Task: estimate the SevenNet-l3i5 (machine-learned potential) result for Al1 Fe1 Hf1 Rh1 [F-43m].
Answer: vL (polycrystal) 5.218 km s⁻¹, speed of sound (shear waves, polycrystal) 2.310 km s⁻¹ and elastic-constant Debye temperature TD 317.6 K